Simulation summary

| Crystal | Space group | Method | Result |
|---|---|---|---|
| LiMnF$_4$ | P2$_1$/c, No. 14 | r²SCAN | crystal density 3.51 g/cm3; decomposition energy (negative if stable) -15 meV/atom; cohesive energy of the solid 4.37 eV per atom |
| Zn$_2$AuGaO$_4$ | R3m, No. 160 | r²SCAN | crystal density 7.68 g/cm3; decomposition energy (negative if stable) 208 meV/atom; cohesive energy of the solid 3.87 eV per atom; DOS(E$_F$) 0.232 per eV per atom |
| Co$_3$Al$_3$Si$_4$ | Im$\bar{3}$m, No. 229 | r²SCAN | crystal density 4.73 g/cm3; decomposition energy (negative if stable) 37 meV/atom; cohesive energy of the solid 4.71 eV per atom; DOS(E$_F$) 0.27 per eV per atom |
| HgPb5Bi2 | Pmmm | r2SCAN+rVV10 | crystal density 11.39 g/cm3; decomposition energy (negative if stable) 23 meV/atom; cohesive energy of the solid 2.63 eV per atom; DOS(E$_F$) 0.42 per eV per atom |